{"formula": "tetragonal Bi1 Y5 Zn2", "sg": "I4/mcm", "case": "Zr_Y (14-fold site), 1 in every 20 substituted", "xc": "optPBE-vdW", "N(E) within ~0.4 eV of E_F [states/eV per atom]": 1.023}